Computed values

When cubic potassium perchlorate in F-43m is calculated with r2SCAN meta-GGA, the volume of the conventional unit cell (24 atoms) is 414.7 Å³.
We ran GFN1-xTB (tight binding) on cubic nickel monosilicide in F-43m and found that its volume of the conventional unit cell is 144.3 Å³, its number of formula units Z is 4 and its volume per atom is 18.03 Å³.